Crystal; Space group; Case; Theory; Frequency of the lowest Γ-point optical mode (negative values denote imaginary frequencies) [cm-1]
Hg3 Mg1 Se1 Te3; No. 160; -; PET-MAD-S 1.6 (machine-learned potential); 15.92
F6 Sr1 V1; No. 166; +2% biaxial strain parallel to (112̄0); PBEsol; 18.67
Ge4 Ir1 Ni1; No. 123; -; HSE06; 101.0
Ga1 Hf3 Zn2; No. 164; -; PBEsol; 76.64